Simulation summary

ScHf<sub>3</sub>Ti<sub>2</sub> in P-62m by r2SCAN -> density 8.87 g/cm³
N<sub>2</sub>S<sub>3</sub>O in Cc by r2SCAN+D3(BJ) (remark: without LO-TO splitting) -> top optical phonon 1105 cm⁻¹
MgMnIn<sub>4</sub>S<sub>8</sub> in R3m by r2SCAN (remark: without LO-TO splitting) -> top optical phonon 357 cm⁻¹
aluminum oxyhydroxide in Pmn2<sub>1</sub> by GW (G0W0@r2SCAN) -> calculated band gap 9.4 eV
AlGeO<sub>3</sub> in P-31m, hole carriers by r2SCAN + SOC -> highest power factor over relaxation time (300 K) 8.8 ×10¹⁰ W/(m K² s), highest power factor over relaxation time (600 K) 29 ×10¹⁰ W/(m K² s), highest power factor over relaxation time (900 K) 47 ×10¹⁰ W/(m K² s)
ZrTi2Ni3Si3 in P3m1 by PET-OMat-S (machine-learned potential) -> lowest optical phonon at the zone centre (negative if imaginary) 118.1 cm⁻¹
CaLa<sub>2</sub>YRh in P4/mmm by r2SCAN -> mean Bader basin volume (Ca) 24.9 Å³, mean Bader basin volume (La) 37.4 Å³, mean Bader basin volume (Y) 38.2 Å³, mean Bader basin volume (Rh) 39.9 Å³
ScZrGe in P4/nmm by r2SCAN -> elastic constant (C11) 135 GPa, elastic constant (C12) 80.0 GPa, elastic constant (C13) 54.2 GPa, elastic constant (C33) 213 GPa, elastic constant (C44) 60.3 GPa, elastic constant (C66) 44.0 GPa